First-principles data

According to PBEsol+DMFT, Tl₄Pd₈Pt₃Ni (space group I4/mmm, #139) has a largest long-lived d-shell local moment in the paramagnetic state of 0.866 μ_B and a largest instantaneous d-shell magnetic moment of 1.055 μ_B.

According to HSE06, a neutral H interstitial in La2NiPtO6 (space group C2/m) (30-atom cell, from the pure elements) (remark: not the ground state) has an E_f of 1.1 eV.

According to r²SCAN+rVV10, C₁₀H₁₈P₂Sn (space group C2/c, #15) has a hole effective mass along the c axis of 0.68 m_0.

According to r²SCAN with HSE06 band edges, the point defect N_O in orthorhombic BaSi₂O₅ (4c position, (x, y, z) = (0.34, 0.25, 0.04)) (remark: further charges may be stable) has a ZPL position for electron capture by a center of charge 0 of 4.02 eV, a Franck–Condon shift for electron capture at charge 0 of 1.29 eV, a mean phonon energy E_ph for capture of an electron by the 0 charge state of 85 meV, a lower bound on the Huang–Rhys factor S for electron capture in charge state 0 of 15.2, a classical barrier height E_b for radiationless electron capture at defect charge 0 of 1.44 eV and an E_em (radiative e⁻ capture, initial charge 0) of 2.73 eV.

At the r²SCAN+rVV10 level, rock-salt MgO(100) with a hexagonal MoTe₂(0001) overlayer shows an ideal work of separation of 0.415 J/m², a shortest nearest-neighbour distance across the interface of 3.29 Å and an interfacial dipole energy of -0.0140 eV.

According to HSE06, TlPbTeBr (space group R3m) has a computed E_g (direct) of 1.455 eV.

According to r²SCAN+U, MoZnF₆ (space group R-3, #148) has an effective density of states in the valence band at 300 K of 1.4e+21 cm^-3, an energy separation to the next valence band of the same spin of 0.00 eV and an energy distance to the opposite-spin VBM of 2.17 eV.

At the r2SCAN level, the orthorhombic TlNO₃(100) surface (O-terminated, with O and NO₂ beneath) shows an offset of occupied surface levels above the VB edge of 0.12 eV, a depth of empty surface states below the conduction band minimum of 0.13 eV and a mean of the two principal surface stresses (tension positive) of 0.2 N/m.

According to r2SCAN, Pd₃NiTi₂ZrAs₄ (space group Pm, #6) has a mean net atomic charge of Zr from Bader analysis of 1.64 e, a mean net atomic charge of Ti from Bader analysis of 1.47 e, a mean net atomic charge of Ni from Bader analysis of -0.15 e, a mean net atomic charge of Pd from Bader analysis of -0.44 e and a mean net atomic charge of As from Bader analysis of -0.78 e.

According to r²SCAN+U+rVV10, Ti₃Co₉Si₁₆B₂O₅₀ (space group P1, #1) has a density ρ of 2.49 g/cm^3 and an E_hull (compound itself excluded from the hull) of 130 meV/atom.

According to r2SCAN, RbAgCrO4 (space group P31c) has a hull distance of 24 meV/atom, an E_coh of 4.28 eV per atom and a density ρ of 4.01 g/cm^3.

At the r²SCAN shifted to the HSE06 gap level, Ti₂Cu₂Tb₂Ba₂O₁₁ (space group P4/mmm, #123) shows a zero-frequency electronic refractive index of 2.23, an electronic part of the relative permittivity (ε_el) of 4.99, a real part of the complex refractive index at 589 nm of 2.35, a long-wavelength Δn of 0.209, a birefringence at a wavelength of 589 nm of 0.307 and a constringence of 12.

At the r2SCAN level, SnAg₄La₅ (space group P4/mmm, #123) (remark: metallic, and in good metals electrons carry most of the heat) shows a Pugh ratio (K/G) of 4.32, a longitudinal acoustic velocity of 3.12 km/s, a v_t of 1.31 km/s, an average sound velocity of 1.48 km/s, a Debye temperature of 145 K and an amorphous limit of the lattice thermal conductivity of 0.34 W m⁻¹ K⁻¹.

At the r²SCAN+rVV10 with HSE06 band edges level, Er on Pd's site in PdSeO3 (space group P21/m) (remark: further charges may be stable; 4f levels left out) shows a (+/0) CTL above the VBM of 1.70 eV and a (+/0) CTL below the CBM of 1.15 eV.

At the r2SCAN level, Ru₂MgSrO₈ (space group P-3m1, #164) shows an electron effective mass m* of 5.00 m_0.

According to r2SCAN, Zr₃Ba₈Sb₄O₂₄ (space group I4/mmm, #139) has a root mean square atomic displacement (Ba, ∥ c, 298 K) of 0.080 Å, an rms thermal displacement of Ba atoms normal to the c axis at 298 K of 0.079 Å, a root mean square atomic displacement (Zr, ∥ c, 298 K) of 0.055 Å, an rms thermal displacement of Zr atoms normal to the c axis at 298 K of 0.055 Å, a root mean square atomic displacement (Sb, ∥ c, 298 K) of 0.052 Å and an rms thermal displacement of Sb atoms normal to the c axis at 298 K of 0.052 Å.

At the r2SCAN level, ZrCaS₃ (space group Pnma, #62) (temp. 600 K) shows a lattice component of thermal conductivity (κ_l) of 1.4 W m⁻¹ K⁻¹, a κ_L (isotopically pure) of 1.4 W m⁻¹ K⁻¹, a phonon thermal conductivity κ_ph in grains of size 100 nm of 1.3 W m⁻¹ K⁻¹, a lattice thermal diffusivity α_L of 0.74 mm²/s, a C_V of 1.94 MJ/(m³ K) and a heat-capacity-weighted anharmonic linewidth (% of frequency) of 4.7.

According to r2SCAN, Au₃Pd₂La₃ (space group Cmcm, #63) has a palladium electric field gradient (V_zz) of -10.7 ×10²¹ V/m², an asymmetry parameter of the electric field gradient at Pd of 0.97, an absolute value of eQV_zz/h at the palladium nucleus of 171 MHz and a highest ν_NQR(Pd) of 45.5 MHz.

At the r²SCAN+rVV10 level, I41/amd Sn(100) on R-3m Bi2GeTe4(0001) (remark: this method failed a lab check: work of separation) shows an ideal work of separation of 0.40 J/m².

According to r2SCAN, Sn₃RhRu₂Mg₃ (space group P-62m, #189) has an unscreened Drude plasma frequency ħω_p of 3.56 eV, a lowest principal unscreened plasma frequency of 3.09 eV, a lowest-energy plasmon of 16.71 eV, a quasi-static Q_LSPR (−ε_1/ε_2) at 633 nm of 0.04, an opaque-surface solar absorptance α_sol of 45 % and a visible light transmittance of a 10 nm film of 36 %.

According to MGGAC, the point defect Cd_Zn in ZnFeLa₂C (space group P4/mmm, #123) (1 in every 6 substituted) (remark: doubtful: the cells may be in different spin or electronic states, so their differences needn't come from the stated change) has an average DOS within approximately ±0.4 eV of the Fermi level of 0.748 states/eV per atom.

According to r²SCAN+U, Co₂Fe₃SbP₆O₂₄ (space group P1, #1) has a volume per atom of 12 A^3/atom.

According to r²SCAN with HSE06's shift, a-As-Se-Te (35 at.% Se and 30 at.% Te, balance As) (remark: a learned potential made the glass) has a RI at 1550 nm of 3.522.

At the r2SCAN level, CaLa2HfO6 (space group P21/c) (at 300 K) shows a lattice contribution to the thermal conductivity along a within one grain of size 100 nm of 1.9 W m⁻¹ K⁻¹, an intragranular κ_lat along the b axis (grain size 100 nm) of 1.6 W m⁻¹ K⁻¹ and a κ_L along c in a single 100 nm grain of 1.7 W m⁻¹ K⁻¹.

According to HSE06, Cu₂Mn₂Ca₃As₄ (space group P-3m1, #164) has a computed E_gap of 0.5 eV.

According to r2SCAN, InSr/a-SiO₂ (remark: a learned potential made the glass) has an EWF of 2.89 eV, a workfunction of the detached gate metal of 2.48 eV and an unrelaxed work of separation of 1.99 J/m².

At the r2SCAN level, Sr2Pb2Ti3O10 (space group Imm2) shows a density ρ of 6.67 g/cm^3 and an E_coh of 5.94 eV per atom.

At the r²SCAN+rVV10 level, ZrCuLiTe₃ (space group C2/m, #12) shows a lithium electric field gradient (V_zz) of -0.118 ×10²¹ V/m², an asymmetry parameter of the electric field gradient at Li of 0.20, an absolute value of eQV_zz/h at the lithium nucleus of 0.114 MHz, a highest ν_NQR(Li) of 0.057 MHz, a copper electric field gradient (V_zz) of 3.92 ×10²¹ V/m² and an asymmetry parameter of the electric field gradient at Cu of 0.38.

According to r²SCAN+U+rVV10, Fr2CuMnCl6 (space group I4/mmm) has an in-plane (ab) hole effective mass of 1.7 m_0 and a hole effective mass along the c axis of 0.52 m_0.

At the r²SCAN+rVV10 level, the 119Sn Mössbauer spectrum of In2SnBi (space group P4/mmm) shows a Sn isomer shift δ (vs. CaSnO₃ or SnO₂) of 2.94 mm/s, a quadrupole splitting ΔE_Q of Sn of 0.37 mm/s, a tin electric field gradient (V_zz) of -4.49 ×10²¹ V/m² and an asymmetry parameter of the electric field gradient at Sn of 0.00.

According to MACE-MPA-0 (machine-learned potential), SrMgPd2 (space group R-3m) has a lowest zone-centre optic mode frequency (negative when imaginary) of 76.74 1/cm.

At the r2SCAN level, BaPu(BO3)2 (space group R-3) shows a hull distance of 57 meV/atom, an E_coh of 6.52 eV per atom, a density ρ of 5.78 g/cm^3 and a formation energy per atom including spin-orbit coupling of -3.074 eV per atom.